Formula; Method; Harmonic phonon heat capacity at 298 K calculated with a machine-learned potential [J/(mol K)]
γ-Fe₂O₆W; a learned potential, harmonic, at constant volume, without any electrons' part, on a structure that the potential relaxed and DFT didn't; 167.4